DFT results

formula & symmetry & observed & functional & formation energy [eV per atom] \\
\hline
La2S3 & Pnma & formation enthalpy = -1184.1 kJ/mol (rhomb, 298 K) & GGA-PBEsol & -2.3 \\